* WTeO₆ (P4cc, No. 103): r2SCAN cell volume V 209.0 Å³, number of atoms in the cell 16, volume per atom 13.07 Å³
* L12 Ni3Fe (Pm-3m): PBEsol cell volume V 42.43 Å³, number of atoms in the cell 4, volume per atom 10.61 Å³